DFT results

Task: estimate the r2SCAN meta-GGA result for Sc3Ni8Al (space group R3m).
Answer: unscreened plasma energy of free electrons 2.97 eV, least unscreened plasma energy over polarisations 2.66 eV, lowest plasmon 12.34 eV, plasmonic quality −ε1/ε2 at 633 nm 0.45, sunlight absorbed by an opaque piece 36 % and daylight through a 10 nm film 25 %

Q: What does r2SCAN meta-GGA give for hexagonal SnTi$_4$Hf (space group P6/mmm)?
A: The unscreened plasma energy of free electrons is 1.66 eV, the least unscreened plasma energy over polarisations is 1.50 eV, the lowest plasmon is 17.07 eV, the sunlight absorbed by an opaque piece is 43 %, the daylight through a 10 nm film is 17 % and the width of hyperbolic range is 0.00 eV.

Q: What does r2SCAN meta-GGA give for π-Al$_9$FeMg$_3$Si$_5$?
A: The unscreened plasma energy of free electrons is 2.99 eV, the least unscreened plasma energy over polarisations is 2.89 eV, the lowest plasmon is 16.60 eV, the sunlight absorbed by an opaque piece is 40 %, the daylight through a 10 nm film is 10 % and the width of hyperbolic range is 0.00 eV.

Task: estimate the r2SCAN meta-GGA result for tetragonal InZnPt$_2$ (space group P4/mmm).
Answer: unscreened plasma energy of free electrons 6.52 eV, least unscreened plasma energy over polarisations 5.89 eV, lowest plasmon 14.04 eV, plasmonic quality −ε1/ε2 at 633 nm 0.32, sunlight absorbed by an opaque piece 37 % and daylight through a 10 nm film 38 %

Q: What does r2SCAN meta-GGA give for orthorhombic Al$_8$Ir$_2$Ti (space group Immm)?
A: The unscreened plasma energy of free electrons is 3.34 eV, the least unscreened plasma energy over polarisations is 2.15 eV, the lowest plasmon is 18.69 eV, the sunlight absorbed by an opaque piece is 49 %, the daylight through a 10 nm film is 25 % and the width of hyperbolic range is 0.17 eV.

Task: estimate the r2SCAN+rVV10 result for cubic Ga$_2$La$_6$ON (space group Fm$\bar{3}$m).
Answer: unscreened plasma energy of free electrons 3.34 eV, lowest plasmon 9.32 eV, plasmonic quality −ε1/ε2 at 633 nm 0.46, sunlight absorbed by an opaque piece 42 %, daylight through a 10 nm film 28 % and mean interband ε2 from 800 to 2500 nm 27

Task: estimate the r2SCAN meta-GGA result for tetragonal AuSc$_3$C (space group I4/mcm).
Answer: unscreened plasma energy of free electrons 2.43 eV, lowest plasmon 13.26 eV, sunlight absorbed by an opaque piece 55 %, daylight through a 10 nm film 28 %, width of hyperbolic range 0.00 eV and mean interband ε2 from 800 to 2500 nm 17

Q: What does r2SCAN meta-GGA give for Hf2TaN4 (space group Fd-3m)?
A: The unscreened plasma energy of free electrons is 3.61 eV, the lowest plasmon is 15.25 eV, the sunlight absorbed by an opaque piece is 61 %, the daylight through a 10 nm film is 82 % and the mean interband ε2 from 800 to 2500 nm is 6.5.

Task: estimate the r2SCAN meta-GGA result for hexagonal IrMo$_4$Zr$_9$ (space group P6$_3$/mmc).
Answer: unscreened plasma energy of free electrons 2.12 eV, lowest plasmon 18.37 eV, plasmonic quality −ε1/ε2 at 633 nm 0.19, sunlight absorbed by an opaque piece 36 %, daylight through a 10 nm film 18 % and width of hyperbolic range 0.00 eV

Q: What does r2SCAN meta-GGA give for Y3Mg3PtZn2 (space group P-62m)?
A: The unscreened plasma energy of free electrons is 3.47 eV, the least unscreened plasma energy over polarisations is 2.84 eV, the lowest plasmon is 11.69 eV, the plasmonic quality −ε1/ε2 at 633 nm is 0.55, the sunlight absorbed by an opaque piece is 37 % and the daylight through a 10 nm film is 33 %.

Q: What does r2SCAN meta-GGA give for orthorhombic Pd$_4$YLa (space group Cmcm)?
A: The unscreened plasma energy of free electrons is 2.92 eV, the least unscreened plasma energy over polarisations is 2.56 eV, the lowest plasmon is 10.12 eV, the sunlight absorbed by an opaque piece is 49 %, the daylight through a 10 nm film is 28 % and the width of hyperbolic range is 0.00 eV.

Task: estimate the r2SCAN meta-GGA result for tetragonal Pd$_3$MgCa$_2$As$_4$ (space group P$\bar{4}$m2).
Answer: unscreened plasma energy of free electrons 3.33 eV, least unscreened plasma energy over polarisations 2.53 eV, lowest plasmon 14.83 eV, plasmonic quality −ε1/ε2 at 633 nm 0.17, sunlight absorbed by an opaque piece 48 % and daylight through a 10 nm film 53 %

Task: estimate the r2SCAN meta-GGA result for orthorhombic Ga$_3$Cu$_{11}$ (space group Amm2).
Answer: unscreened plasma energy of free electrons 7.27 eV, least unscreened plasma energy over polarisations 6.05 eV, lowest plasmon 13.53 eV, plasmonic quality −ε1/ε2 at 633 nm 2.6, sunlight absorbed by an opaque piece 21 % and daylight through a 10 nm film 45 %

Q: What does r2SCAN meta-GGA give for cubic SnIrRuMn (space group F$\bar{4}$3m)?
A: The unscreened plasma energy of free electrons is 4.10 eV, the lowest plasmon is 20.84 eV, the sunlight absorbed by an opaque piece is 50 %, the daylight through a 10 nm film is 26 % and the mean interband ε2 from 800 to 2500 nm is 17.

Q: What does r2SCAN meta-GGA give for tetragonal GaZn$_4$Sr$_5$ (space group P4/mmm)?
A: The unscreened plasma energy of free electrons is 4.51 eV, the least unscreened plasma energy over polarisations is 4.02 eV, the lowest plasmon is 9.64 eV, the plasmonic quality −ε1/ε2 at 633 nm is 0.62, the sunlight absorbed by an opaque piece is 32 % and the daylight through a 10 nm film is 38 %.

Q: What does r2SCAN+rVV10 give for monoclinic La$_4$SrTe$_5$ (space group C2/m)?
A: The unscreened plasma energy of free electrons is 3.25 eV, the least unscreened plasma energy over polarisations is 2.46 eV, the lowest plasmon is 10.27 eV, the sunlight absorbed by an opaque piece is 58 %, the daylight through a 10 nm film is 75 % and the width of hyperbolic range is 0.00 eV.

Q: What does r2SCAN meta-GGA give for NiAuSn6 (space group R-3)?
A: The unscreened plasma energy of free electrons is 5.51 eV, the least unscreened plasma energy over polarisations is 5.40 eV, the lowest plasmon is 13.20 eV, the plasmonic quality −ε1/ε2 at 633 nm is 1.3, the sunlight absorbed by an opaque piece is 20 % and the daylight through a 10 nm film is 14 %.

Q: What does r2SCAN meta-GGA give for cubic Ni$_6$Ca$_5$Ge$_6$ (space group Im$\bar{3}$m)?
A: The unscreened plasma energy of free electrons is 3.56 eV, the lowest plasmon is 14.61 eV, the sunlight absorbed by an opaque piece is 51 %, the daylight through a 10 nm film is 31 % and the mean interband ε2 from 800 to 2500 nm is 21.

Q: What does r2SCAN meta-GGA give for ZrPt4Zn3 (space group Pmma)?
A: The unscreened plasma energy of free electrons is 4.30 eV, the least unscreened plasma energy over polarisations is 3.91 eV, the lowest plasmon is 13.40 eV, the plasmonic quality −ε1/ε2 at 633 nm is 0.14, the sunlight absorbed by an opaque piece is 41 % and the daylight through a 10 nm film is 25 %.

Q: What does r2SCAN meta-GGA give for orthorhombic Sn$_4$AgNiSr$_2$ (space group Amm2)?
A: The unscreened plasma energy of free electrons is 4.22 eV, the least unscreened plasma energy over polarisations is 3.29 eV, the lowest plasmon is 12.21 eV, the sunlight absorbed by an opaque piece is 47 %, the daylight through a 10 nm film is 31 % and the width of hyperbolic range is 0.00 eV.

Task: estimate the r2SCAN meta-GGA result for tetragonal PtFe$_2$Ti (space group P4/mmm).
Answer: unscreened plasma energy of free electrons 4.18 eV, least unscreened plasma energy over polarisations 4.09 eV, lowest plasmon 11.83 eV, sunlight absorbed by an opaque piece 40 %, daylight through a 10 nm film 11 % and width of hyperbolic range 0.00 eV

Q: What does r2SCAN+rVV10 give for tetragonal Bi$_4$AgRhLa$_2$ (space group P$\bar{4}$m2)?
A: The unscreened plasma energy of free electrons is 3.70 eV, the least unscreened plasma energy over polarisations is 2.13 eV, the lowest plasmon is 12.51 eV, the plasmonic quality −ε1/ε2 at 633 nm is 0.03, the sunlight absorbed by an opaque piece is 42 % and the daylight through a 10 nm film is 36 %.

Q: What does r2SCAN meta-GGA give for hexagonal MnTmGe (space group P$\bar{6}$2m)?
A: The unscreened plasma energy of free electrons is 1.49 eV, the lowest plasmon is 16.08 eV, the sunlight absorbed by an opaque piece is 52 %, the daylight through a 10 nm film is 25 % and the mean interband ε2 from 800 to 2500 nm is 22.

Q: What does r2SCAN meta-GGA give for orthorhombic Zn$_8$CuPt$_4$ (space group Pmm2)?
A: The unscreened plasma energy of free electrons is 5.66 eV, the least unscreened plasma energy over polarisations is 4.61 eV, the lowest plasmon is 13.66 eV, the plasmonic quality −ε1/ε2 at 633 nm is 0.60, the sunlight absorbed by an opaque piece is 33 % and the daylight through a 10 nm film is 31 %.